First-principles data

| formula | space group | theory | resistivity ρ at 300 K [μΩ·cm] |
|---|---|---|---|
| ZnScSe2 | R-3m | DFT-PBEsol | 52.4 |